Ta4Re3Ir (Pmmm) was studied in DFT (LDA), where its volume of the conventional unit cell equals 126.0 Å³ and its number of atoms in the cell equals 8. Cs2ScLuS4 (P-3m1) was studied in PET-MAD-S 1.6+D3(BJ) (machine-learned potential), where its conventional cell volume (8 atoms) equals 210.2 Å³. Y2Mn2AlSb (Amm2) was studied in DFT-PBEsol, where its volume of the unit cell (12 atoms) equals 244.1 Å³. Within DFT-r2SCAN, β-Mn-type Pd3Ag2S is found to have a volume of the unit cell (24 atoms) of 386.4 Å³.